Calculated properties

DFT-HSE06 predicts that NaV₂SbO₈ in C2/m, No. 12 has a calculated least direct gap of 4.54 eV, a calculated band gap with spin-orbit coupling of 4.24 eV and a calculated least direct gap with spin-orbit coupling of 4.54 eV.
DFT-HSE06 predicts that Ca₂MgMoO₆ in R3, No. 146 has a calculated least direct gap of 3.93 eV and a calculated band gap with spin-orbit coupling of 3.92 eV.
r2SCAN+rVV10 predicts that BaSn₂IF₅ in Pmma, No. 51 has a calculated least direct gap of 2.84 eV and a calculated band gap with spin-orbit coupling of 2.71 eV.
DFT-r2SCAN predicts that Li₄InTaO₆ in C2, No. 5 has a calculated least direct gap of 4.70 eV and a calculated band gap with spin-orbit coupling of 4.50 eV.